monoclinic Co5NiTe12 (C2/m); r2SCAN+rVV10; magnetic moment per formula unit: 0.00 μB